| compound | symmetry | theory | cell volume (Z = 3) [Å³] |
|---|---|---|---|
| AgSmF4 | P-6 | r²SCAN | 242.5 |